{"formula": "Mn3ZnCN", "sg": "P-3m1", "xc": "DFT-r2SCAN", "E_above_hull [meV per atom]": 70, "cohesive energy of the solid [eV per atom]": 4.16, "Fermi-level density of states [per eV per atom]": 0.32, "unrenormalised electronic heat capacity coefficient [mJ/(mol K²)]": 4.50, "mass density [g/cm^3]": 6.61}
{"formula": "Fe3Co", "sg": "Cmme, No. 67", "xc": "DFT-r2SCAN", "E_above_hull [meV per atom]": 88, "cohesive energy of the solid [eV per atom]": 4.72, "Fermi-level density of states [per eV per atom]": 0.60, "unrenormalised electronic heat capacity coefficient [mJ/(mol K²)]": 5.68, "mass density [g/cm^3]": 8.14}